- largely disordered Al3Ru gate electrode on a-ZrO2, interfacial oxygen 2 nm⁻²: r2SCAN (remark: a learned potential made the glass; this method failed its lab check) effective work function (EWF) 3.561 eV